Computed values

DFT (r2SCAN) run on MgHfO₃ (space group R3̄, #148), at 300 K finished: phononic part of the thermal conductivity for heat flow along the crystallographic a axis = 9.1 W/(m K), lattice thermal conductivity κl in the b direction = 9.1 W/(m K), lattice thermal conductivity along [001] = 8.9 W/(m K)
hybrid DFT (HSE06) run on LaFeF₆ (space group Fm3̄m, #225), +0.8% biaxial strain in the (110) plane (remark: without LO-TO splitting) finished: highest optical phonon frequency at Γ = 602 cm⁻¹